First-principles data

When Ca2MgWO6 [P21/c] is calculated with r²SCAN, the mean Bader charge on calcium atoms is 1.61 e, the mean Bader charge on magnesium atoms is 1.76 e, the mean Bader charge on tungsten atoms is 3.13 e and the mean Bader charge on oxygen atoms is -1.35 e. We ran r²SCAN+U on BiCr(SeO3)3 [P212121] and found that its mean Bader charge on bismuth atoms is 2.09 e, its mean Bader charge on chromium atoms is 1.94 e, its mean Bader charge on selenium atoms is 2.10 e and its mean Bader charge on oxygen atoms is -1.15 e. When C10H4I2O3 [P-1] is calculated with r²SCAN+rVV10, the mean Bader charge on carbon atoms is 0.26 e, the mean Bader charge on hydrogen atoms is 0.12 e, the mean Bader charge on oxygen atoms is -1.19 e and the mean Bader charge on iodine atoms is 0.23 e. When C18H10CrO5 [P-1] is calculated with r²SCAN+rVV10, the mean Bader charge on chromium atoms is 1.19 e, the mean Bader charge on hydrogen atoms is 0.10 e, the mean Bader charge on carbon atoms is 0.21 e and the mean Bader charge on oxygen atoms is -1.21 e. We ran r²SCAN on CaCuScSeS2 [Cmcm] and found that its mean Bader charge on calcium atoms is 1.53 e, its mean Bader charge on copper atoms is 0.34 e, its mean Bader charge on scandium atoms is 1.84 e, its mean Bader charge on selenium atoms is -1.17 e and its mean Bader charge on sulfur atoms is -1.27 e. We ran r²SCAN on CaLaCuAl [F-43m] and found that its mean Bader charge on calcium atoms is 1.31 e, its mean Bader charge on lanthanum atoms is 1.14 e, its mean Bader charge on copper atoms is -1.07 e and its mean Bader charge on aluminum atoms is -1.38 e. We ran r²SCAN+rVV10 on K2Ca3Br8 [C2/m] and found that its mean Bader charge on potassium atoms is 0.86 e, its mean Bader charge on calcium atoms is 1.56 e and its mean Bader charge on bromine atoms is -0.80 e. We ran r²SCAN+rVV10 on C6H5O7PSSn2 [P-1] and found that its mean Bader charge on tin atoms is 1.52 e, its mean Bader charge on hydrogen atoms is 0.20 e, its mean Bader charge on carbon atoms is -0.16 e, its mean Bader charge on phosphorus atoms is 3.68 e, its mean Bader charge on oxygen atoms is -1.45 e and its mean Bader charge on sulfur atoms is 3.37 e. We ran r²SCAN+U on Fe3P6O20 [C2221] and found that its mean Bader charge on iron atoms is 2.08 e, its mean Bader charge on phosphorus atoms is 3.89 e and its mean Bader charge on oxygen atoms is -1.48 e. We ran r²SCAN+rVV10 on Rb2MnSeS2 [C2/m] and found that its mean Bader charge on rubidium atoms is 0.82 e, its mean Bader charge on manganese atoms is 1.13 e, its mean Bader charge on selenium atoms is -0.87 e and its mean Bader charge on sulfur atoms is -0.95 e. When Zr3Pt4Zn2 [C2/m] is calculated with r²SCAN, the mean Bader charge on zirconium atoms is 1.81 e, the mean Bader charge on platinum atoms is -1.42 e and the mean Bader charge on zinc atoms is 0.13 e. When RbAuPo2 [P4/mbm] is calculated with r²SCAN+rVV10, the mean Bader charge on rubidium atoms is 0.76 e, the mean Bader charge on gold atoms is -0.39 e and the mean Bader charge on polonium atoms is -0.19 e.